Calculated properties

r2SCAN predicts that Ba4InNbO8 (Cmmm, No. 65) has a ΔE_hull of 0.0 meV/atom, an E_coh per atom of 5.73 eV per atom and a density ρ of 6.34 g/cm3.
r2SCAN+rVV10 predicts that C11H12NO5P (P21, No. 4) has a ΔE_hull of 305 meV/atom, an E_coh per atom of 4.88 eV per atom and a density ρ of 1.60 g/cm3.
r2SCAN+rVV10 predicts that C22H44N2O4 (P-1, No. 2) has a ΔE_hull of 72 meV/atom, an E_coh per atom of 4.36 eV per atom and a density ρ of 1.22 g/cm3.
r2SCAN gives CdCs2H5Rb (I4/mcm, No. 140) a ΔE_hull of 15 meV/atom, an E_coh per atom of 1.90 eV per atom and a density ρ of 3.61 g/cm3.
r2SCAN predicts that X1-Lu2O5Si has a ΔE_hull of 19 meV/atom, an E_coh per atom of 7.04 eV per atom and a density ρ of 7.83 g/cm3. As measured, Lu2O5Si (C2/c) has a density of 7.4 g/cm³ (Ce-activated scintillator).
r2SCAN+rVV10 predicts that Br3RbSr (R-3, No. 148) has a ΔE_hull of 54 meV/atom, an E_coh per atom of 3.66 eV per atom and a density ρ of 3.38 g/cm3.
r2SCAN+rVV10 predicts that Cl6GeLi2Pb (R3, No. 146) has a ΔE_hull of 42 meV/atom, an E_coh per atom of 3.36 eV per atom, a density ρ of 3.56 g/cm3 and a formation energy with SOC of -1.505 eV per atom.
r2SCAN gives AgBaS2ScSe (Cmcm, No. 63) a ΔE_hull of 94 meV/atom, an E_coh per atom of 4.59 eV per atom and a density ρ of 4.99 g/cm3.
r2SCAN+rVV10 gives Er2Se4Sr (Pnma, No. 62) (remark: 4f levels left out) a ΔE_hull of 0.0 meV/atom and a density ρ of 6.53 g/cm3. Experiment gives it a density of 6.44 g/cm³ (CaFe2O4 type, X-ray density).
r2SCAN gives GaO9V3 (C2/c, No. 15) a ΔE_hull of 5 meV/atom, an E_coh per atom of 5.67 eV per atom and a density ρ of 3.12 g/cm3.
r2SCAN gives BaO24Sr7Ti8 (Pm-3m, No. 221) a ΔE_hull of 3 meV/atom, an E_coh per atom of 6.45 eV per atom and a density ρ of 5.24 g/cm3.
r2SCAN+U gives CrHfVO6 (P42nm) a ΔE_hull of 95 meV/atom, a density ρ of 6.53 g/cm3 and a formation energy with SOC of -2.782 eV per atom.
r2SCAN gives CaFO4Ru (C2/m, No. 12) a ΔE_hull of 152 meV/atom, an E_coh per atom of 4.77 eV per atom and a density ρ of 3.18 g/cm3.
r2SCAN gives Ba2N8Np3Sr (R3m, No. 160) a ΔE_hull of 79 meV/atom, an E_coh per atom of 5.27 eV per atom, a density ρ of 7.43 g/cm3 and a formation energy with SOC of -1.233 eV per atom.
r2SCAN+U predicts that CoF2 (Pnma, No. 62) has a ΔE_hull of 42 meV/atom and a density ρ of 4.46 g/cm3. When CoF2 (P42/mnm) is measured, the density is 4.46 g/cm³ (298 K).
r2SCAN+rVV10 predicts that GaInSe4Zn (I-4, No. 82) has a ΔE_hull of 3 meV/atom, an E_coh per atom of 3.34 eV per atom and a density ρ of 5.34 g/cm3.
r2SCAN+rVV10 predicts that Ga2S3 (R-3m, No. 166) has a ΔE_hull of 144 meV/atom, an E_coh per atom of 3.73 eV per atom and a density ρ of 4.15 g/cm3. Experimentally, Ga2S3 (Cc) has a cohesive energy of 3.92 eV per atom (heats of formation). Experimentally, Ga2S3 (monoclinic, Cc) has a density of 3.7 g/cm³ (298 K).
r2SCAN gives K2O5Te2 (P21/c, No. 14) a ΔE_hull of 0.0 meV/atom, an E_coh per atom of 3.76 eV per atom, a density ρ of 4.24 g/cm3 and a formation energy with SOC of -1.475 eV per atom.
r2SCAN gives K2O4PuSc (P2/m, No. 10) a ΔE_hull of 40 meV/atom, an E_coh per atom of 5.37 eV per atom, a density ρ of 5.78 g/cm3 and a formation energy with SOC of -2.826 eV per atom.
r2SCAN predicts that O5P2 (P41212, No. 92) has a ΔE_hull of 28 meV/atom, an E_coh per atom of 5.09 eV per atom and a density ρ of 3.37 g/cm3. As measured, O5P2 (amorphous) has a density of 2.387 g/cm³. As measured, O5P2 (amorphous) has a cohesive energy of 5.0389 eV per atom (atomization enthalpy at 298 K, thermochemical enthalpies).
r2SCAN+U predicts that CoNbO6Ti (P42nm, No. 102) has a ΔE_hull of 57 meV/atom and a density ρ of 5.28 g/cm3.
r2SCAN gives Cs3KO8Re2 (C2/m, No. 12) a ΔE_hull of 27 meV/atom, an E_coh per atom of 4.84 eV per atom, a density ρ of 5.09 g/cm3 and a formation energy with SOC of -1.927 eV per atom.
r2SCAN+U predicts that Ba2CaV2Si4O14 (P1) has a ΔE_hull of 96 meV/atom and a density ρ of 3.95 g/cm3.
r2SCAN+rVV10 gives Cs2SnIBrCl2 (I4mm) a ΔE_hull of 7 meV/atom, an E_coh per atom of 3.17 eV per atom, a density ρ of 3.90 g/cm3 and a formation energy with SOC of -1.651 eV per atom.